Calculations on CsRu<sub>2</sub>Sb<sub>2</sub> in I4/mmm, no. 139 with DFT-r2SCAN yield a net magnetization of 0.00 μB per atom.